DFT results

1. In3Al2N2P3 (space group Imm2, No. 44): PBEsol compression modulus 98 GPa